PBEsol gives CsRbNaAlH6 (#216) (under biaxial strain of +0.5% in the (001) plane) a lowest ω_opt(Γ) (< 0 if imaginary) of 84.26 cm-1, a ⟨ε_∞⟩ of 3.705, an orientationally averaged refractive index in the long-wavelength limit of 1.925 and an optical birefringence (extraordinary minus ordinary) of -0.003.
r²SCAN shifted to the HSE06 gap predicts that Rb2Np2O7 (#74) has a photon energy at which the direct absorption coefficient reaches 1 μm⁻¹ of 4.28 eV, a calculated absorption threshold measured from the band-gap energy of 0.80 eV, a photon energy at which the direct absorption coefficient reaches 10 μm⁻¹ of 4.50 eV, an absorption coefficient at 589 nm from direct transitions of 0.00 per μm and an ideal solar cell efficiency η (thickness L = 0.5 μm, direct absorption) of 0.1 %.
r2SCAN predicts that WAl4 (Cm) has a W 5d PDOS at E_F (states/eV/W atom) of 0.93 and an Al 3p PDOS at E_F (states/eV/Al atom) of 0.13.
r2SCAN predicts that ZrTiTe4 (#10) has an intrinsic resistivity at 300 K of 150.0 μΩ·cm.
r2SCAN predicts that V2Si (Pnma) has a reflectivity (450 nm) of 54 %, a reflectivity (550 nm) of 55 %, a reflectivity (633 nm) of 56 % and a reflectivity (650 nm) of 56 %.
PBEsol gives CrIr7 (#225) (under biaxial strain of +1.5% in the (111) plane) a calculated energy band gap of 0.00 eV.
HSE06+D3(BJ) predicts that a Vac(Zr)⁰ center in Hf2Zr2NbS10 (#164) (45-atom supercell) (remark: doubtful: the cells may differ in a second way, such as a distortion that only some of them made, so their differences needn't come from the stated change) has a N(E) within ~0.4 eV of E_F of 0.050 states/eV per atom.
EAM (force field) gives Ti2PtAl3 (#156) (remark: doubtful: it relaxed to a cell whose proportions differ from the given one's by over 8%; without LO-TO splitting) an ω_max(Γ) of 293 cm-1.
r2SCAN predicts that ZrWSi (#62) has an ε_2^inter(0.5 eV) of 69, an ε_2^inter(0.75 eV) of 42, an ε_2^inter(1 eV) of 31, an ε_2^inter(1.25 eV) of 28, an ε_2^inter(1.5 eV) of 22 and an ε_2^inter(2 eV) of 21.
r2SCAN gives chalcomenite (CuSeO3·2H2O) a bulk/shear modulus ratio of 2.72, a speed of sound (longitudinal) of 4.63 km s⁻¹, a S-wave velocity V_S of 2.30 km s⁻¹, a v_m of 2.58 km s⁻¹, a θ_Debye of 355 K and a minimum lattice thermal conductivity of 1.1 W/m·K.
r2SCAN predicts that Ba5Sr (#65) has a D_calc of 3.31 g/cm^3.
r2SCAN gives FeAsP (Pmn21) (at 600 K) a κ_L along a in a single 100 nm grain of 16 W/m·K, a phonon thermal conductivity in the b direction inside one 100 nm grain of 9.2 W/m·K and a c-axis lattice thermal conductivity of a single 100 nm grain of 12 W/m·K.
r2SCAN predicts that MnAuZn (#189) has an absolute local spin moment on Mn including SOC of 4.10 Bohr magnetons and a net μ_spin (SOC) of 4.09 μB per formula unit.
r2SCAN predicts that Ti2N2S (#164) has a D_calc of 4.28 g/cm^3, a ΔE vs. competing phases of 54 meV per atom, a cohesive energy E_c of 5.97 eV atom⁻¹ and a DOS(E_F) of 0.03 per eV per atom.
r2SCAN predicts that MgPdAu2 (#123) has a ħω_max of 33 meV.
PBEsol predicts that Ba2SnIn (#8) (remark: doubtful: it relaxed to a cell whose proportions differ from the given one's by over 8%) has a heat of formation of -0.45 eV atom⁻¹.
PBEsol gives Zr4NiGa (#97) a lowest ω_opt(Γ) (< 0 if imaginary) of -33.79 cm-1.
LDA gives the Rb2SbF5(001) surface (#63) (16.9 Å slab) a surface electron affinity (EA) of 2.28 eV.
r²SCAN+rVV10 shifted to the HSE06 gap predicts that Cs2KTaPo4 (I-42m) has a calculated absorption threshold measured from the band-gap energy of 0.02 eV, a photon energy at which the direct absorption coefficient reaches 10 μm⁻¹ of 2.27 eV, an absorption coefficient at 589 nm from direct transitions of 6.8 per μm and an ideal solar cell efficiency η (thickness L = 0.5 μm, direct absorption) of 26.7 %.
r2SCAN gives Ga2Al2As3Sb (#5) (-3% biaxial strain parallel to (001), zero out-of-plane strain) a lowest ω_opt(Γ) (< 0 if imaginary) of 74.54 cm-1.
r²SCAN with HSE06 band edges gives Al on Si's site in SrGa2Si2O8 (P21/c) (site 4e at 0.06 0.08 0.74) (remark: further charges may be stable) a transition level ε(−1/0) measured from the VBM of 2.10 eV and a transition level ε(−1/0) measured down from the CBM of 3.86 eV.
r2SCAN gives Ca2Ir2In3Al (#8) a real part of the dielectric function at 633 nm of -2.1 and an imaginary part of the dielectric constant at a wavelength of 633 nm of 15.
HSE06 predicts that Ba2SSe (#160) (constrained to the Sr2SSe lattice) has a calculated direct band gap of 2.996 eV.
r2SCAN gives Tl3BO3 (#176) (absolute temperature 300 K) a 50% quantile of the κ_L-weighted phonon frequency distribution of 28 cm-1.